r2SCAN+rVV10 with HSE06 band edges run on hexagonal Sr(0001)/rhombohedral Ba3As2O8(0001) interface (remark: this method failed a lab check: a barrier's change between two metals on one substrate) finished: barrier height Φ_Bn = 0.69 eV, barrier height Φ_Bp = 5.58 eV
r2SCAN with HSE06 band edges run on Sr5Si3/Si(110) metal-semiconductor junction, with Pt segregated at the interface (remark: this method failed its lab check) finished: barrier height Φ_Bn = 0.72 eV, barrier height Φ_Bp = 0.40 eV
r2SCAN+rVV10 with HSE06 band edges run on cubic HfRu(110)/cubic Ge(110) interface (remark: this method failed a lab check: a barrier's change between two metals on one substrate) finished: barrier height Φ_Bn = 0.52 eV, barrier height Φ_Bp = 0.15 eV
r2SCAN with HSE06 band edges run on PtSn/Si(110) metal-semiconductor junction (remark: this method failed its lab check) finished: barrier height Φ_Bn = 0.65 eV, barrier height Φ_Bp = 0.47 eV
r2SCAN+rVV10 with HSE06 band edges run on rhombohedral Ni3C(01-12)/cubic BAs(110) interface (remark: this method failed a lab check: a barrier's change between two metals on one substrate) finished: barrier height Φ_Bn = 1.36 eV, barrier height Φ_Bp = 0.394 eV
r2SCAN+rVV10 with HSE06 band edges run on D88 Ti5Si3(10-11)/tetragonal Ca3BN3(100) interface (remark: this method failed a lab check: a barrier's change between two metals on one substrate) finished: barrier height Φ_Bn = 0.172 eV, barrier height Φ_Bp = 1.12 eV
r2SCAN+rVV10 with HSE06 band edges run on L10 NbIr(100)/cubic ZnGa2O4(100) interface (remark: this method failed a lab check: a barrier's change between two metals on one substrate) finished: barrier height Φ_Bn = 0.83 eV, barrier height Φ_Bp = 3.59 eV
r2SCAN with hybrid band edges run on amorphous Al0.7Hf0.3O1N0.43 on 4H-SiC (remark: a learned potential made the glass; this method failed a lab check: barrier for electrons) finished: electron barrier height = 0.367 eV